Calculated properties

- HgCdS2 (#166): HSE06 volume of the conventional unit cell (hexagonal axes) 247.7 Å³, number of atoms in the cell 12
- Li3MnN2 (Ibam): r2SCAN volume of the conventional unit cell 221.0 Å³, number of formula units Z 4
- AgCu3Pt6Ti2 (#8): r²SCAN+SOC volume of the conventional unit cell (24 atoms) 345.4 Å³
- IrLa8Ge2 (#12): r2SCAN volume of the conventional unit cell (Z = 2) 724.5 Å³
- In3B4 (#12): PBEsol volume of the conventional unit cell (126 atoms) 2010 Å³
- Hg6Zr6C5 (#164): r2SCAN volume of the conventional unit cell 298.9 Å³, number of atoms in the cell 17
- InAlPAs (P3m1): r²SCAN+D3(BJ) volume of the conventional unit cell 95.47 Å³, number of atoms in the cell 4
- Y2Mn11Co6C3 (R-3m): PBE volume of the conventional unit cell (hexagonal axes) 782.8 Å³, number of atoms in the cell 66
- FeNiCsF6 (#74): r²SCAN+U volume of the conventional unit cell 558.4 Å³, number of formula units Z 4
- AgYTe2 (#156): optB86b-vdW volume of the conventional unit cell (Z = 1) 125.4 Å³, volume per atom 31.36 Å³
- ZnCaSrP2 (#36): PBEsol volume of the conventional unit cell (Z = 4) 452.7 Å³
- PbCuLa (#186): r2SCAN volume of the conventional unit cell 152.7 Å³, number of atoms in the cell 6